DFT results

| Crystal | Space group | Case | Method | Lattice thermal conductivity [W/m-K] | Lattice thermal conductivity without isotope scattering [W/m-K] | Phonon thermal conductivity for a grain size of 100 nm [W/m-K] | Lattice heat diffusivity [mm²/s] | Volumetric specific heat at constant volume [MJ/(m³ K)] | Heat-capacity-weighted mean anharmonic linewidth relative to frequency (%) |
|---|---|---|---|---|---|---|---|---|---|
| AlWO4 | C2/m | at 300 K | r2SCAN+U | 32 | 33 | 17 | 11 | 2.87 | 0.87 |
| matlockite-type strontium fluoride chloride | P4/nmm | at T = 300 K | r2SCAN meta-GGA | 3.3 | 3.3 | 2.7 | 1.7 | 1.95 | 2.3 |